DFT results

[DFT (PBEsol)] B2 TiOs: unit cell volume = 28.68 Å³, number of atoms in the cell = 2